compound  space group  theory  result
Mo6TmS8  R-3, #148  DFT-r2SCAN  volume 18.0 A^3/atom
BiMg3Sb  P21/m, #11  r2SCAN+rVV10  r.m.s. amplitude of vibration of magnesium parallel to the a axis at 298 K 0.147 Å; rms displacement of Mg along the b axis at 298 K 0.132 Å; rms thermal displacement of Mg atoms parallel to c at 298 K 0.131 Å; r.m.s. amplitude of vibration of bismuth parallel to the a axis at 298 K 0.131 Å; rms displacement of Bi along the b axis at 298 K 0.153 Å; rms thermal displacement of Bi atoms parallel to c at 298 K 0.119 Å